Simulation summary

According to PBEsol, Zn4Pd2Ba3 (#12) has a conventional cell volume of 465.2 Å³ and a number of atoms in the cell of 18. At the r2SCAN+rVV10 level, C12H11NO3 (#2) shows a conventional cell volume of 473.0 Å³ and a number of atoms in the cell of 54. According to r2SCAN+rVV10, Ba2InO (Cmcm) has a conventional cell volume (16 atoms) of 459.8 Å³. At the r2SCAN+rVV10 level, LiC5H3O4N2·H2O (P1) shows a conventional cell volume (18 atoms) of 164.2 Å³.